Simulation summary

orthorhombic Ba₂Bi₂S₇ (Imma, orthorhombic) / GAM / mean atomic volume 30.5 Å^3/atom
chalcopyrite ZnSiSb₂, for T = 300 K / r²SCAN+rVV10 / Λ_median of heat-carrying phonons 450 nm / median v_g of heat-carrying phonons 2.3 km/s / median lifetime of heat-carrying phonons 180 ps
trigonal ZnTiN₂ (P3m1, trigonal) / GGA-PBEsol (remark: without LO-TO splitting) / ω_max(Γ) 700 1/cm
tetragonal Fe₃Pd₄Cu (I4/mmm, tetragonal) / r²SCAN / ε_1 at 633 nm -6.2 / imaginary part of the dielectric constant at a wavelength of 633 nm 24
SrFe3Cr9O19 (P63/mmc) / r²SCAN+U / effective valence band density of states (300 K) 2.9e+20 per cm³ / E(VB) − E(VB−1) in the spin channel of the valence-band maximum 0.00 eV / energy separation between the spin-up and spin-down valence-band maxima 1.36 eV
Mn4Ga (R-3m) / r²SCAN / mean atomic volume 14.6 Å^3/atom
SrPt2AlSn (P21/m) / r²SCAN / calculated E_gap with SO coupling 0.00 eV
orthorhombic NbVP (Pnma, orthorhombic) / r²SCAN / B_0 227 GPa
hexagonal Ta₂PdAl₃ (P6₃/mmc, hexagonal) / r²SCAN / optical absorption per unit volume of a small spherical particle in water between 400 and 700 nm 14 μm²/μm³ / optical absorption per unit volume of a small spherical particle in water between 700 and 1350 nm 4.6 μm²/μm³
orthorhombic C₃H₅KN₂O₅ (Pnnm, orthorhombic) / r²SCAN+rVV10 / phonon cut-off frequency ν_max 3668 1/cm / ω_LO,max at Γ 3668 1/cm / phonon band center 958 1/cm / first-moment Debye temperature 1837 K / widest phononic band gap 1529 1/cm / ZPE 178.1 meV/atom
orthorhombic BaYb₂Se₄ (Pnma, orthorhombic) / r²SCAN+rVV10 / Fermi-level density of states 0.94 per eV per atom
cubic ZnRh₂In (Fm3̄m, cubic) / HSE / mean atomic volume 14.9 Å^3/atom
monoclinic CaY₂RhO₆ (P2₁/c, monoclinic) / r²SCAN / mean atomic volume 12.5 Å^3/atom
F-43m CdTe(110) on Fm-3m CdF2(110) / r²SCAN+rVV10 with HSE06 band edges / VBM of CdTe relative to CdF₂ 4.02 eV / CBM of CdTe relative to CdF₂ 0.0878 eV
PtAu15 (P-6m2) / r²SCAN / free-carrier plasma energy without interband screening 7.29 eV / unscreened plasma energy (minimum over polarisation directions) 7.23 eV / lowest bulk plasmon energy 22.43 eV / −Re(ε)/Im(ε) at a wavelength of 633 nm 1.2 / total solar absorptance of an opaque surface 25 % / light transmittance τ_v of a 10 nm layer 39 %
fcc Pd(111) deposited on cubic CuI(110) / r²SCAN+rVV10 (remark: this method failed a lab check: work of separation) / W_sep 1.42 J m-2
rhombohedral GdGa₃O₆ (R3, rhombohedral) / PBEsol+U / magnetic moment per atom 0.70 μB/atom
orthorhombic La₃NbO₄S₃ (Pna2₁, orthorhombic) / r²SCAN / E_above_hull 0.0 meV/atom / atomisation energy per atom 6.52 eV per atom / ρ 5.56 g/cm3
tetragonal Mg₄LaGa₃ (P4/mmm, tetragonal) / HSE / mean atomic volume 22.8 Å^3/atom
CaLaLuZn (I4/mmm) / PET-OMat-S (machine-learned potential) / lowest zone-centre optic mode frequency (negative when imaginary) 54.25 1/cm
monoclinic BaHgBe₂F₈ (C2/m, monoclinic) / r²SCAN / calculated smallest direct band-gap energy E_g,dir 4.47 eV / calculated E_gap with SO coupling 4.07 eV
orthorhombic W₂Ru₅Ag (Amm2, orthorhombic) / SCAN / density of electronic states g(E) within roughly 0.2 eV on either side of the Fermi level 0.738 states/eV per atom
cubic Mg₆TiO₈ (Fm3̄m, cubic), Al-for-Mg substitution (Al_Mg) / r²SCAN with HSE06 band edges / number of unpaired electrons per defect of charge +1 0.00 / number of unpaired electrons per defect of charge 0 1
glassy HfYSiOx (Hf:Y:Si = 50:26:24) / r²SCAN+rVV10 (remark: a learned potential made the glass) / mass density 6.73 g/cm3